{"compound": "Pt₃Sn₂S₂Se₈", "space_group": "P3m1", "system": "P_S center (next to 3 Pt), substituted fraction x = 1/6", "method": "PET-OMat-S (machine-learned potential)", "remark": "doubtful: it includes the strain energy of another functional's geometry", "substitution energy [eV]": 0.25}
{"compound": "Ba2Zn2Al3", "space_group": "C2/m", "method": "r2SCAN", "plasma frequency [eV]": 3.30, "rms Fermi velocity [×10⁵ m/s]": 4.45, "resistivity times mean free path [×10⁻¹⁶ Ω m²]": 22.6, "lowest plasma frequency [eV]": 1.77, "highest plasma frequency [eV]": 4.28, "resistivity times mean free path along best axis [×10⁻¹⁶ Ω m²]": 16.1}
{"compound": "Pr3RuO7", "space_group": "Amm2", "method": "r2SCAN", "nearest neighbours (Ru–O) [Å]": 1.92, "nearest neighbours (Pr–O) [Å]": 2.30}
{"compound": "Zn₃HgTe₄", "space_group": "R3m", "method": "PET-OMat-S (machine-learned potential)", "mean lattice thermal conductivity at 300 K [W/(m K)]": 2.168, "lattice thermal conductivity across the c axis at 300 K [W/(m K)]": 2.678, "lattice thermal conductivity along the c axis at 300 K [W/(m K)]": 1.150, "mean lattice thermal conductivity at 300 K with a single isotope of each element [W/(m K)]": 2.206}
{"compound": "TiInZnF₆", "space_group": "C2/c", "method": "r²SCAN+U", "mean Bader charge (Zn) [e]": 1.51, "mean Bader charge (In) [e]": 0.99, "mean Bader charge (Ti) [e]": 2.20, "mean Bader charge (F) [e]": -0.78}
{"compound": "Sm₄Si₂O₇S₃", "space_group": "I4₁/amd", "system": "for T = 600 K", "method": "r2SCAN", "median free path (heat carriers) [nm]": 3.6, "median speed (heat carriers) [km/s]": 2.7, "median lifetime (heat carriers) [ps]": 1.5}
{"compound": "Sc₃Ge₂", "space_group": "P4/mbm", "method": "r2SCAN", "shear modulus [GPa]": 57.5, "Young's modulus [GPa]": 143, "Poisson ratio": 0.24, "density [g/cm³]": 4.65, "hydrostatic bulk modulus [GPa]": 91.4, "universal anisotropy index": 0.67}
{"compound": "KAcN₄H₈", "space_group": "C2/c", "method": "r2SCAN", "electron mass (along b) [m_e]": 0.43, "electron mass (at 19° from c) [m_e]": 0.47, "electron mass (at 19° from the normal to the bc plane) [m_e]": 0.49}
{"compound": "orthorhombic ditungsten carbide", "system": "for T = 600 K", "method": "r2SCAN", "frequency below which heat is carried (50%) [cm-1]": 91, "frequency below which heat is carried (90%) [cm-1]": 174}
{"compound": "chalcostibite copper antimony disulfide", "system": "Sbᵢ center", "method": "HSE06", "remark": "further charges may be stable", "transition level above valence band (+3/+1) [eV]": 0.50, "transition level below conduction band (+3/+1) [eV]": 1.12, "transition level above valence band (+1/-1) [eV]": 0.85, "transition level below conduction band (+1/-1) [eV]": 0.76}
{"compound": "Ba3(PO4)2", "space_group": "R-3m", "method": "r2SCAN", "mean phonon frequency (Ba) [cm-1]": 102, "mean phonon frequency (P) [cm-1]": 632, "mean phonon frequency (O) [cm-1]": 470}
{"compound": "La3Au2Zn2Si4", "space_group": "Immm", "method": "r2SCAN", "reflectance (450 nm) [%]": 50, "reflectance (550 nm) [%]": 52, "reflectance (633 nm) [%]": 50, "reflectance (650 nm) [%]": 50}